First-principles data

MACE-MPA-0 (machine-learned potential) gives InBAsP (space group I212121, #24) a unit cell volume of 311.3 Å³ and a number of atoms in the cell of 16.